Calculated properties

Task: estimate the DFT-r2SCAN result for Cu6Zn8Ga in R-3.
Answer: density of states at the Fermi level 0.32 per eV per atom

Task: estimate the r2SCAN+U+rVV10 result for barium cuprate (BaCuO₂) in Cmcm.
Answer: shear modulus G 37 GPa and Young's modulus of elasticity 97 GPa

Q: What does DFT-PBEsol give for a neutral vacancy on the vanadium sublattice in NbVW in Imma (periodic cell with 36 atoms)?
A: The electronic density of states near the Fermi level (within about 0.4 eV) is 0.723 states/eV per atom.

Task: estimate the DFT-r2SCAN result for Mg₂Ir₅ZnB₂ in P4/mbm.
Answer: plasma frequency 5.34 eV, rms band velocity at the Fermi level 7.01 ×10⁵ m/s, bulk resistivity × electron mean free path 12.7 ×10⁻¹⁶ Ω m², lowest plasma frequency ω_p 4.02 eV, highest plasma frequency ω_p in any direction 7.28 eV and ρ_0λ along the best axis 7.15 ×10⁻¹⁶ Ω m²

Q: What does DFT-PBEsol give for Cd3ZnS3Te in Cm?
A: The volume per atom is 25.4 Å^3/atom.

Task: estimate the r2SCAN+rVV10 result for Ba₂Ni₂Rh in R3̄m.
Answer: worst-axis ρ_0λ 62.4 ×10⁻¹⁶ Ω m² and spin polarisation of the current -9 %

Task: estimate the DFT-r2SCAN result for GaZrF₅ in C2/c.
Answer: shortest Zr–F bond length 1.97 Å and shortest Ga–F bond length 2.25 Å

Task: estimate the evGW0 result for thallium bismuth sulfide (TlBiS₂) in R3̄m (geometry: r2SCAN-rVV10).
Answer: calculated energy band gap 0.97 eV
In experiments on it, the band gap is 0.4 eV.